Calculations on Lu2IClBr4 (P1) with HSE06+D3(BJ) yield a cell volume of 263.5 Å³ and a number of formula units Z of 1. With BLYP, we obtain for cubic Ce-Sn compound CeSn3 (Pm-3m, No. 221) a unit cell volume (4 atoms) of 115.7 Å³. With PET-OMat-S (machine-learned potential), we obtain for monoclinic Sr-Ca-Zn compound Sr3Ca3Zn2 (P2/m, No. 10) a cell volume of 600.8 Å³ and a number of formula units Z of 2. With SevenNet-l3i5 (machine-learned potential), we obtain for RhCo (P4/mmm) a volume of the unit cell (Z = 1) of 25.02 Å³. With r²SCAN, we obtain for monoclinic strontium lanthanum iridium oxide SrLa2IrO6 (P2_1/c, No. 14) a unit cell volume (20 atoms) of 292.2 Å³ and a volume per atom of 14.61 Å³. Calculations on orthorhombic W3Ta2CN4 (Amm2, No. 38) with GGA-PBEsol yield a cell volume (20 atoms) of 206.7 Å³. Calculations on trigonal Ru-Co compound Ru5Co7 (P3m1, No. 156) with r²SCAN yield a volume of the conventional unit cell (12 atoms) of 145.5 Å³ and a volume per atom of 12.12 Å³. Calculations on monoclinic GeSiO4 (Cc, No. 9) with MACE-MPA-0+D3(BJ) (machine-learned potential) yield a unit cell volume of 883.8 Å³ and a number of formula units Z of 8. Calculations on cubic lead chromium oxide PbCrO3 (Pm-3m, No. 221) with PET-OMat-S (machine-learned potential) (remark: not the ground state) yield a volume of the unit cell of 59.54 Å³ and a number of atoms in the cell of 5. With r2SCAN+rVV10, we obtain for trigonal Hf-Ni-Cu-Al compound HfNiCuAl (P-3m1, No. 164) a volume of the conventional unit cell (8 atoms) of 115.7 Å³. With r2SCAN+U+rVV10, we obtain for orthorhombic chromium tantalum oxide Cr2TaO6 (Pna2_1, No. 33) a cell volume V of 371.2 Å³, a number of formula units Z of 4 and a volume per atom of 10.31 Å³. Calculations on tetragonal Fe-Co-Pd compound Fe4Co3Pd (P4/mmm, No. 123) with EAM (force field) yield a conventional cell volume of 94.25 Å³, a number of formula units Z of 1 and a volume per atom of 11.78 Å³. With GGA-PBEsol, we obtain for orthorhombic Nb-Ta-Mo compound NbTa2Mo3 (Amm2, No. 38) a cell volume of 196.1 Å³, a number of atoms in the cell of 12 and a volume per atom of 16.34 Å³. Calculations on L10 PtPd with PET-OMat-S (machine-learned potential) yield a cell volume V of 30.77 Å³, a number of atoms in the cell of 2 and a volume per atom of 15.39 Å³. Calculations on tetragonal francium tin iodide Fr2SnI4 (I4/mmm, No. 139) with GGA-PBEsol yield a volume of the conventional unit cell of 722.2 Å³, a number of formula units Z of 2 and a volume per atom of 51.59 Å³. Calculations on orthorhombic BaSi4O9 (Ama2, No. 40) with HSE yield a conventional cell volume (56 atoms) of 844.5 Å³ and a volume per atom of 15.08 Å³. With r²SCAN, we obtain for monoclinic lithium silver gallium fluoride LiAg2GaF6 (P2_1/c, No. 14) a conventional cell volume (Z = 2) of 232.4 Å³. Calculations on fluorite-type SrCl2 (Fm-3m) with vdW-DF-cx yield a volume of the unit cell of 333.7 Å³ and a number of formula units Z of 4. With r²SCAN, we obtain for monoclinic Sc-Zr-Ni-Pb compound ScZrNi2Pb2 (P2_1/m, No. 11) a unit cell volume of 225.7 Å³ and a number of formula units Z of 2. With r2SCANh, we obtain for tetragonal cesium vanadium fluoride Cs2VF5 (P4/mmm, No. 123) a unit cell volume of 173.7 Å³ and a number of formula units Z of 1. With MACE-MPA-0 (machine-learned potential), we obtain for hexagonal titanium chromium aluminum nitride Ti2Cr2AlN3 (P6_3mc, No. 186) a volume of the conventional unit cell of 166.7 Å³ and a number of formula units Z of 2. With r²SCAN, we obtain for cubic Sm-Ni-Cd compound SmNi4Cd (F-43m, No. 216) a unit cell volume of 345.4 Å³ and a number of atoms in the cell of 24. Calculations on orthorhombic La2S2Te (Immm, No. 71) with r²SCAN yield a unit cell volume of 362.1 Å³, a number of formula units Z of 2 and a volume per atom of 36.21 Å³. With r²SCAN, we obtain for TeO3 (Fd-3m) a unit cell volume of 1007 Å³, a number of atoms in the cell of 64 and a volume per atom of 15.73 Å³. Calculations on LaNb8O14 (Pbam) with r²SCAN yield a cell volume V of 564.0 Å³ and a number of atoms in the cell of 46. Calculations on cubic cesium cerium iodide Cs2CeI6 (Fm-3m, No. 225) with r2SCAN+rVV10 yield a volume of the unit cell (Z = 4) of 1650 Å³. With r²SCAN, we obtain for LuAlO3 (R-3c) a unit cell volume (hexagonal axes, 30 atoms) of 296.1 Å³ and a volume per atom of 9.869 Å³. With r2SCAN+D4, we obtain for Ba3Al2Zn (P4/mmm) a unit-cell volume (6 atoms) of 209.6 Å³. With r²SCAN, we obtain for La3Co2C3 (I4/mmm) a unit cell volume (16 atoms) of 298.4 Å³. With PBE0, we obtain for trigonal Hg2ZnSeTe2 (P3m1, No. 156) a volume of the unit cell (6 atoms) of 186.8 Å³. With HSE, we obtain for monoclinic V-Pt compound V5Pt (C2/m, No. 12) a cell volume V of 158.8 Å³, a number of formula units Z of 2 and a volume per atom of 13.23 Å³. Calculations on triclinic NbIrSn14Ti4O40 (P-1, No. 2) with r2SCANh yield a volume of the conventional unit cell of 694.2 Å³ and a number of atoms in the cell of 60.